Calculated properties

formula; symmetry; functional; result
CoPd3; R-3m, No. 166; DFT-PBEsol; "cell volume V (hexagonal axes) 164.2 Å³; number of formula units Z 3; volume per atom 13.68 Å³"
AlBP2; R3m, No. 160; SCAN; cell volume V (hexagonal axes, 12 atoms) 190.8 Å³
Ag2Bi2Pb2S3Se3; Pm, No. 6; DFT-PBEsol; "cell volume V 298.7 Å³; number of formula units Z 1"
Ca2HfO6Ru; I4/m, No. 87; MACE-MPA-0 (machine-learned potential); "cell volume V 250.5 Å³; number of atoms in the cell 20"
AgAuSn4; P4/mmm, No. 123; DFT (LDA); "cell volume V 147.4 Å³; number of atoms in the cell 6"
Pt2Cu; R-3m; DFT-r2SCAN; "cell volume V (hexagonal axes) 128.2 Å³; number of formula units Z 3; volume per atom 14.25 Å³"
Fe4SSb4Se3; P1, No. 1; DFT-PBEsol; "cell volume V 205.3 Å³; number of atoms in the cell 12; volume per atom 17.11 Å³"
vacancy-ordered double perovskite cesium hexabromostannate; -; PET-OMat-S (machine-learned potential); cell volume V (Z = 4) 1434 Å³